First-principles data

When Ti2WZn (Fm-3m) is calculated with r²SCAN, the imaginary part of the interband dielectric function at 0.5 eV is 39, the imaginary part of the interband dielectric function at 0.75 eV is 19, the imaginary part of the interband dielectric function at 1 eV is 36, the imaginary part of the interband dielectric function at 1.25 eV is 61, the imaginary part of the interband dielectric function at 1.5 eV is 45 and the imaginary part of the interband dielectric function at 2 eV is 24.